Simulation summary

Hf<sub>2</sub>Pd<sub>2</sub>InSb (I-42d) / DFT (r2SCAN) / frequency of the strongest IR mode 187 1/cm / integrated molar absorption coefficient of the strongest IR band 439 km/mol / total intensity of the IR-active modes 951 km/mol / highest infrared-active longitudinal optical mode frequency 202 1/cm
NiCl<sub>2</sub>(0001) [R-3m] deposited on Si(111) [Fd-3m], lattice match 2 / r2SCAN+rVV10 / minimum distance across the interface d<sub>min</sub> 3.37 Å
ZnGa<sub>3</sub>Al<sub>3</sub> (P6<sub>3</sub>/m) / DFT (r2SCAN) / bare plasma frequency ω<sub>pl</sub> 10.18 eV / √⟨v_F²⟩ 13.2 ×10⁵ m/s / resistivity–mean free path product (ρλ) 6.58 ×10⁻¹⁶ Ω m² / smallest intraband plasma frequency 10.13 eV / largest principal value of ω<sub>p</sub> 10.26 eV / ρ<sub>0λ</sub> along the best axis 6.42 ×10⁻¹⁶ Ω m²
Cd4OS3 (Pmn21), interstitial O, in the growth that favours it most / r2SCAN with HSE06 band edges / energy of defect formation with the Fermi level at the gap centre 1.87 eV
BaW<sub>2</sub>TeO<sub>9</sub> (P2<sub>1</sub>), neutral V<sub>O</sub>, site 2a at 0.04 0.48 0.83, O-rich / DFT (r2SCAN) / formation enthalpy 3.19 eV
Tl3IrF6 (Immm) / r2SCAN shifted to the HSE06 gap + SOC / refractive index n<sub>a</sub> at 589 nm 1.93 / refractive index n<sub>b</sub> at 589 nm 1.86 / real part of the refractive index for E ∥ c at 589 nm 1.91
Ba<sub>2</sub>Ca<sub>2</sub>BiPO (I4mm) / HSE06 + SOC / intrinsic electron or hole concentration at 300 K 3.8e+15 cm⁻³ / intrinsic electron or hole concentration at 600 K 4.6e+17 cm⁻³ / intrinsic electron or hole concentration at 900 K 3.1e+18 cm⁻³
In2SiSe3 (P-1) / r2SCAN+rVV10 / bulk elastic modulus 19 GPa
Li<sub>8</sub>Ta<sub>2</sub>O<sub>9</sub> (P-1) / hybrid DFT (HSE06) / calculated electronic band gap 5.59 eV
Ba5Bi2OSe (P4/mmm) / r2SCAN + SOC (remark: The undoped crystal's own electrons and holes change the coefficient by 10 μV/K or more up to 10¹⁸ per cm³ at 600 K and up to 10¹⁹ at 900 K, and the second set's often at heavier doping and lower temperature too. Those values hang on the gap, and on giving electrons and holes the same relaxation time. r2SCAN usually makes a gap too narrow. HSE06 gives these bands a gap of 0.44 eV) / undoped electrical conductivity over relaxation time at 300 K 0.0040 ×10¹⁸ per Ω m s / undoped electrical conductivity over relaxation time at 600 K 0.17 ×10¹⁸ per Ω m s / undoped electrical conductivity over relaxation time at 900 K 0.72 ×10¹⁸ per Ω m s
NdCu2Al5 (Immm, No. 71) / DFT (r2SCAN) (remark: 4f moments left out) / magnetic moment per atom 0.00 μB per atom
1T-ZrS<sub>2</sub>, conduction electrons / PBEsol on HSE06 bands / ħω_max 43 meV
Sr<sub>3</sub>SbN (P6<sub>3</sub>/mmc) / r2SCAN+rVV10 (remark: without LO-TO splitting) / top zone-centre optical mode 541 1/cm
Li<sub>3</sub>Ce<sub>2</sub>PuS<sub>6</sub> (C2/m) / DFT (r2SCAN) / E<sub>hull</sub> 30 meV atom⁻¹ / cohesive energy per atom 4.81 eV per atom / volumetric mass density 4.58 g/cm^3 / formation energy per atom including spin-orbit coupling -1.997 eV per atom
TmCr<sub>2</sub>Si<sub>2</sub> (I4/mmm) / DFT (r2SCAN) / small-sphere absorption in water over the 400–700 nm range 12 μm²/μm³ / small-sphere absorption in water over the 700–1350 nm range 4.9 μm²/μm³
CrSnF5 (Immm) / r2SCAN+U / E<sub>hull</sub> 75 meV atom⁻¹ / volumetric mass density 3.98 g/cm^3 / formation energy per atom including spin-orbit coupling -2.696 eV per atom
UCuGa (P63/mmc) / DFT (r2SCAN) / interband imaginary permittivity ε″ at 3 eV 19 / interband imaginary permittivity ε″ at 5 eV 9.8
Ti2Nb3Zn2 (C2/m) / DFT (r2SCAN) / Ti magnetic moment 0.70 μ_B
Zr<sub>2</sub>Fe<sub>2</sub>Zn (Immm) / r2SCAN + SOC / zirconium orbital moment m<sub>orb</sub> for S ∥ c -0.001 μ_B
Ba<sub>2</sub>MnPuO<sub>6</sub> (Fm-3m) / r2SCAN+U / magnetic moment per atom 0.70 μB per atom
CaGeSiO<sub>5</sub> (C2/c), V<sub>Si</sub>, in the growth that favours it most / r2SCAN with HSE06 band edges (remark: further charges may be stable) / formation energy at the VBM for charge state +3 1.69 eV / formation energy at the VBM for charge state +2 2.12 eV / formation energy at the VBM for charge state +1 3.84 eV / formation energy at the VBM for charge state 0 6.17 eV / formation energy at the VBM for charge state -1 8.50 eV
MnPtIrO6 (P-31c) / r2SCAN+U / ρλ figure of merit along the worst transport axis 92.8 ×10⁻¹⁶ Ω m² / spin polarization P of the electric current 100 %
BiCu<sub>3</sub>O<sub>4</sub> (Pm-3n) / DFT (r2SCAN) / elastic constant C<sub>11</sub> 263 GPa / elastic constant C<sub>12</sub> 124 GPa / elastic constant C<sub>44</sub> 38.8 GPa
ZnMnO(AsO<sub>4</sub>) (Pnma) / r2SCAN+U / G 29 GPa / modulus of elasticity in tension 75 GPa